formula, space group, method, remark, result
SnSrS2, Cm, HSE06 hybrid DFT, -, density 4.188 g/cm^3; mean distance to the closest neighbouring atom 2.719 Å; a 6.002 Å; unit-cell parameter b 5.950 Å; c-axis lattice parameter 6.009 Å; lattice angle β of the conventional cell 91.54 degrees
Ta3HfC2, P-3m1, DFT-LDA, -, density 14.93 g/cm^3; energy relative to the most stable decomposition products 40 meV/atom; electronic density of states at the Fermi level N(E_F) 0.52 per eV per atom
Pr2CF2, P-3m1, HSE06+D3, -, density 6.53 g/cm^3; energy relative to the most stable decomposition products -19 meV/atom
Sn3MgCa4, I4/mcm, r2SCAN meta-GGA, -, density 3.93 g/cm^3; energy relative to the most stable decomposition products 13 meV/atom; crystal binding energy relative to isolated atoms 3.18 eV/atom; electronic density of states at the Fermi level N(E_F) 0.84 per eV per atom
AgTlGeTe3, Cc, r2SCAN meta-GGA, -, density 6.04 g/cm^3; energy relative to the most stable decomposition products 69 meV/atom; crystal binding energy relative to isolated atoms 2.71 eV/atom
Bi3LaO4Br4, Amm2, r²SCAN+rVV10, -, density 7.56 g/cm^3; energy relative to the most stable decomposition products 4 meV/atom; crystal binding energy relative to isolated atoms 4.23 eV/atom
a-Ti-La-O (cation ratio Ti:La = 75:25), -, r²SCAN+rVV10, a learned potential made the glass, density 4.65 g/cm^3
RuNa4O4, I4/m, r2SCAN meta-GGA, -, density 3.63 g/cm^3; energy relative to the most stable decomposition products 45 meV/atom; crystal binding energy relative to isolated atoms 3.89 eV/atom